DFT results

r2SCAN+U shifted to the HSE06 gap predicts that Ca3Mo2O7 in Cc has a n (λ = 589 nm, E at 29° to a) of 3.21, an index of refraction for b-polarized light (589 nm) of 2.29 and a refractive index (589 nm, 29° from c) of 2.53.
r2SCAN meta-GGA predicts that ScZrCoPt in F-43m has a theoretical electronic band gap of 0.00 eV.
r2SCAN with HSE06's shift gives amorphous HfO₂–SiO₂–La₂O₃ (86 mol% HfO₂, 10.4 mol% SiO₂, 3.6 mol% La₂O₃) (remark: a learned potential made the glass) a theoretical optical band gap Eg from the Tauc plot of 5.650 eV and a n(633 nm) of 2.020.
r2SCAN+rVV10 with HSE06 band edges predicts that an interstitial H atom (Hᵢ) in monoclinic Sr₂AlGeP in No. 11 (Δμ at the growth limit of lowest defect ΔHf) has an E_form (EF at midgap) of 0.71 eV.
r2SCAN meta-GGA predicts that a neutral O vacancy in Y4Al2O9 in P21/c (site 4e at 0.32 0.72 0.38, O-rich) has an energy of formation with atoms fixed at their unrelaxed positions of 6.76 eV and a change in net magnetic moment of 0.0 μB.
DFT (PBEsol) gives tetragonal Sr₂HfTiO₆ in No. 87 (remark: doubtful) an electron effective mass m* of 0.76 m_e.
Boltzmann equation in r2SCAN, with Ra's mass set to 137.3 predicts that RaO in Fm-3m (temperature: 600, mass of: Ra, mass: 137.3) has a mean fractional linewidth ⟨Γ/ω⟩ at T = 600 K from the phonon BTE (r2SCAN, one element assigned a different mass) of 39.5 %.
r2SCAN meta-GGA predicts that rhombohedral Ba₂Mg₇ in No. 166 has an absorption cross section per unit volume of a small sphere in water from 400 to 700 nm of 21 μm²/μm³ and an absorption cross section per unit volume of a small sphere in water from 700 to 1350 nm of 5.0 μm²/μm³.